r²SCAN+rVV10 and r²SCAN run on triclinic CuC₂NH₂Br (space group No. 2) finished: Fröhlich coupling constant α for electrons = 3.00, electron polaron binding energy Ep = 58 meV, averaged LO-phonon energy ELO = 19 meV
r2SCAN meta-GGA run on orthorhombic Mg₂GaVN₄ (space group No. 31), (110) surface, outermost layer Ga, subsurface N finished: isotropic part of the surface stress tensor (positive for tension) = -0.4 N/m
HSE06+BSE run on rhombohedral CS₁₄ (space group No. 166) finished: exciton binding energy (lowest direct state) = 1.801 eV, lowest dipole-allowed exciton energy = 2.805 eV
r²SCAN + SOC run on AcCrO4 (space group I41/amd) finished: Cr orbital magnetic moment (spin quantization axis along c) = -0.032 Bohr magnetons, m_orb(Cr) for M ∥ a = -0.007 Bohr magnetons
r²SCAN+rVV10 run on RbPd2Se3 (space group P-3m1) finished: atomic volume = 26.2 A^3/atom
r2SCAN meta-GGA run on NbPd4Au (space group C2/m) finished: reflectance (λ = 450 nm) = 62 %, reflectance (λ = 550 nm) = 58 %, reflectance (λ = 633 nm) = 60 %, reflectance (λ = 650 nm) = 60 %
r2SCAN meta-GGA run on monoclinic ScZr₂N₃ (space group No. 12) finished: bulk elastic modulus = 247 GPa
r²SCAN+rVV10 run on trigonal W₂MoSe₂S₄ (space group No. 156) finished: per-atom electron population of the occupied W(5d) states = 5.0, centroid of the occupied W 5d PDOS (E_VBM = 0) = -3.45 eV, per-atom electron population of the occupied Mo(4d) states = 5.1, centroid of the occupied Mo 4d PDOS (E_VBM = 0) = -3.80 eV, per-atom electron population of the occupied Se(4p) states = 4.2, centroid of the occupied Se 4p PDOS (E_VBM = 0) = -3.49 eV
r2SCAN meta-GGA run on monoclinic Hf₂Zr₄Ti (space group No. 12) (remark: metallic, and in good metals electrons carry most of the heat) finished: B/G = 2.62, speed of sound (longitudinal) = 4.09 km s⁻¹, transverse acoustic velocity = 2.06 km s⁻¹, Debye velocity = 2.31 km s⁻¹, T_Debye = 244 K, κL,min = 0.58 W/(m·K)
PET-MAD-S 1.6 (machine-learned potential) run on V3Ru3Ga2 (space group R3m) (remark: without LO-TO splitting) finished: maximum zone-center phonon frequency (no LO-TO splitting) = 280 1/cm
r2SCAN meta-GGA run on Ti4Ru3Ir (space group Pmmm), 99Ru Mössbauer spectrum finished: average isomer shift relative to Ru metal = 0.01 mm/s
r²SCAN+rVV10 run on Rb2PoBr6 (space group I4/m) finished: per-atom electron population of the occupied Rb(4p) states = 6.0, centroid of the occupied Rb 4p PDOS (E_VBM = 0) = -9.36 eV, per-atom electron population of the occupied Po(6p) states = 2.7, per-atom electron population of the occupied Br(4p) states = 5.5, centroid of the occupied Br 4p PDOS (E_VBM = 0) = -1.28 eV
r²SCAN+rVV10 run on trigonal Bi₂GaAsTe₆ (space group No. 156), (011̄4) surface finished: specific surface energy = 0.35 J/m2
r2SCAN meta-GGA run on Zr4InAlC2 (space group P-6m2) finished: unsigned quadrupole coupling constant (QCC) of Al = 19.2 MHz, position of the highest-frequency peak in the aluminum NQR spectrum = 5.77 MHz, main component Vzz of the EFG tensor at C = 0.23 ×10²¹ V/m², EFG asymmetry parameter η at the C site = 0.00
DFT-LDA run on rhombohedral Sc₂TaNbN₄ (space group No. 160), superlattice, 1/1 stacking (remark: doubtful: it includes the strain energy of another functional's geometry) finished: formation energy = -1.98 eV per atom
r2SCAN meta-GGA run on Ba2Pt6GeAs (space group R-3m) finished: maximum ρλ over the transport axes = 48.1 ×10⁻¹⁶ Ω m²